- ScMgZn (P-62m): DFT (r2SCAN) volume-normalized absorption cross section of a small nanosphere in water (400–700 nm) 26 μm²/μm³, volume-normalized absorption cross section of a small nanosphere in water (700–1350 nm) 4.4 μm²/μm³
- LiAgGa2S4 (I-42m), +2.4% biaxial strain in the (001) plane: WC lowest zone-center optical phonon frequency (negative if imaginary) 60.23 cm⁻¹